r2SCAN gives RbNaAl2H4 (rubidium sodium aluminum hydride) in P21/m, #11 a unit cell volume of 298.6 Å³ and a number of atoms in the cell of 16.